Computed values

formula; symmetry; system; theory; result
Ru2YAs2; I4/mmm, no. 139; wavelength: 633, thickness: 10; DFT (PBEsol); "spectrally averaged (400–700 nm) volume-normalised absorption of a small nanosphere in water 14.7 μm² per μm³; spectrally averaged (700–1350 nm) volume-normalised absorption of a small nanosphere in water 5.7 μm² per μm³; ⟨ε_2^inter⟩ (λ = 800–2500 nm) 23.7"
PdNb9; R-3m, no. 166; wavelength: 633, thickness: 10; r2SCAN meta-GGA; "spectrally averaged (400–700 nm) volume-normalised absorption of a small nanosphere in water 12.7 μm² per μm³; spectrally averaged (700–1350 nm) volume-normalised absorption of a small nanosphere in water 2.6 μm² per μm³; ⟨ε_2^inter⟩ (λ = 800–2500 nm) 78.8"
Ru2TiMg2; I4/mmm, no. 139; wavelength: 633, thickness: 10; DFT (PBEsol); "spectrally averaged (400–700 nm) volume-normalised absorption of a small nanosphere in water 13.2 μm² per μm³; spectrally averaged (700–1350 nm) volume-normalised absorption of a small nanosphere in water 6.2 μm² per μm³; ⟨ε_2^inter⟩ (λ = 800–2500 nm) 38.0"
hexagonal Sb2Te; P-3m1; -; r²SCAN+rVV10; spectrally averaged (400–700 nm) volume-normalised absorption of a small nanosphere in water 7.2 μm² per μm³